First-principles data

When the (001) surface plane of monoclinic Ag2Cr2GeS6 in C2/m, no. 12 (half a plane of Ag termination above 3 S) is calculated with r²SCAN, the tensile surface stress averaged over directions is -0.5 N/m.

When the (20-1) surface of CrP2 in C2/m (ending in P over P and Cr) is calculated with r²SCAN, the tensile surface stress averaged over directions is 2.2 N/m.

When the (0001) surface plane of rhombohedral silver indium selenide AgInSe2 in R-3m, no. 166 (half a plane of Ag termination above Se) is calculated with r²SCAN, the tensile surface stress averaged over directions is -0.5 N/m.

When the (010) surface plane of monoclinic SrRhPdBi2 intermetallic in P21/m, no. 11 (SrRhPdBi2 termination above SrRhPdBi2) is calculated with r2SCAN+rVV10, the tensile surface stress averaged over directions is 1.7 N/m.

We ran r2SCAN+rVV10 on the (010) surface plane of monoclinic europium uranium iodide EuUI6 in C2/c, no. 15 (2 I termination above EuUI4) and found that its tensile surface stress averaged over directions is -0.1 N/m.

When the (101) surface plane of ThCr2Si2-type SrRh2As2 (As termination above Rh) is calculated with r²SCAN, the tensile surface stress averaged over directions is 1.0 N/m.

When the (100) surface of La2Mg4CoCu in Amm2 (ending in half a plane of LaCo over Mg) is calculated with r²SCAN, the tensile surface stress averaged over directions is 0.9 N/m.

When the (010) surface of TiV3O8 in Cm (ending in TiV3O8 over TiV3O8) is calculated with r²SCAN, the tensile surface stress averaged over directions is 2.0 N/m.

When the (001) surface plane of orthorhombic BaPdIn2 intermetallic in Cmcm, no. 63 (In termination above BaPd) is calculated with r²SCAN, the tensile surface stress averaged over directions is 0.4 N/m.

We ran r2SCAN+rVV10 on the (10-11) surface of Bi8Te3 in R-3m (ending in Te over Bi, Bi and Bi) and found that its tensile surface stress averaged over directions is 1.0 N/m.

When the (10-11) surface plane of rhombohedral platinum gallium oxide PtGaO2 in R-3m, no. 166 (half a plane of Pt termination above O) is calculated with r²SCAN, the tensile surface stress averaged over directions is 1.0 N/m.

We ran r²SCAN on the (101) surface plane of α-Sr2VO4 in I4/mmm, no. 139 (half a plane of O termination above Sr) and found that its tensile surface stress averaged over directions is 0.2 N/m.

We ran r²SCAN on the (210) surface plane of orthorhombic niobium cobalt silicide NbCoSi in Pnma, no. 62 (Si termination above Nb) and found that its tensile surface stress averaged over directions is 2.8 N/m.

We ran r²SCAN on the (20-1) surface plane of monoclinic rhodium bismuth sulfide Rh7Bi4S4 in C2/m, no. 12 (half a plane of Rh termination above Bi) and found that its tensile surface stress averaged over directions is 2.5 N/m.

We ran r²SCAN on the (100) surface plane of tetragonal palladium silicide Pd2Si in P4/nmm, no. 129 (half a plane of Pd2Si termination above Pd2Si) and found that its tensile surface stress averaged over directions is -0.2 N/m.

When the (110) surface of Sc3ZnN in Pm-3m (ending in half a plane of Sc over ScZnN) is calculated with r²SCAN, the tensile surface stress averaged over directions is 1.4 N/m.

We ran r²SCAN on the (100) surface plane of tetragonal Y5Ga3 intermetallic in P4/ncc, no. 130 (Y termination above Y and Ga) and found that its tensile surface stress averaged over directions is 0.7 N/m.

When the (001) surface of LaRuSi in P4/nmm (ending in La over Si) is calculated with r²SCAN, the tensile surface stress averaged over directions is 0.6 N/m.

When the (211) surface of cubic BaTiO3 in Pm-3m (ending in half a plane of O over BaTiO) is calculated with r²SCAN, the tensile surface stress averaged over directions is -0.4 N/m.

We ran r²SCAN on the (100) surface plane of tetragonal manganese aluminum boride Mn2AlB2 in P4/mbm, no. 127 (Mn termination above B) and found that its tensile surface stress averaged over directions is -1.6 N/m.

When the (001) surface plane of orthorhombic Ca3Au3In intermetallic in Pnma, no. 62 (CaAu termination above Au) is calculated with r²SCAN, the tensile surface stress averaged over directions is 0.5 N/m.

We ran r²SCAN on the (10-10) surface plane of hexagonal manganese nickel phosphide MnNiP in P-62m, no. 189 (Mn termination above P) and found that its tensile surface stress averaged over directions is 1.9 N/m.

When the (111) surface plane of cubic gadolinium boride GdB6 in Pm-3m, no. 221 (3 B termination above Gd) is calculated with r²SCAN, the tensile surface stress averaged over directions is 0.9 N/m.

We ran r²SCAN on the (110) surface plane of orthorhombic calcium bismuth vanadium oxide Ca2BiVO6 in Cmc21, no. 36 (O termination above CaO) and found that its tensile surface stress averaged over directions is 0.8 N/m.

When the (001) surface plane of triclinic C12H10Cl3N2Sb in P-1, no. 2 (Cl termination above 5 H) is calculated with r2SCAN+rVV10, the tensile surface stress averaged over directions is 0.2 N/m.

We ran r2SCAN+U on the (10-11) surface plane of rhombohedral cesium potassium vanadium fluoride Cs2KVF6 in R-3m, no. 166 (half a plane of K termination above Cs) and found that its tensile surface stress averaged over directions is 0.2 N/m.

When the (101) surface of YNb2Al4 in I4/mmm (ending in half a plane of Y over Nb) is calculated with r²SCAN, the tensile surface stress averaged over directions is 1.0 N/m.

We ran r²SCAN on the (100) surface plane of cubic scandium iridium germanide Sc4Ir7Ge6 in Im-3m, no. 229 (half a plane of Sc4Ir2 termination above Ge) and found that its tensile surface stress averaged over directions is 1.4 N/m.

When the (110) surface of Ca3Ru2O7 in Cmc21 (ending in O (out of CaO) over Ca (out of CaO) and O) is calculated with r²SCAN, the tensile surface stress averaged over directions is 0.5 N/m.

When the (110) surface plane of orthorhombic Ca2Ni3 intermetallic in Cmce, no. 64 (half a plane of Ni termination above CaNi) is calculated with r²SCAN, the tensile surface stress averaged over directions is 1.3 N/m.

When the (0001) surface plane of trigonal strontium copper zinc arsenide Sr3Cu2Zn2As4 in P-3m1, no. 164 (Zn termination above As) is calculated with r²SCAN, the tensile surface stress averaged over directions is 0.8 N/m.

When the (100) surface plane of tetragonal hafnium vanadium silicide HfVSi in P4/nmm, no. 129 (HfVSi termination above HfVSi) is calculated with r²SCAN, the tensile surface stress averaged over directions is 2.6 N/m.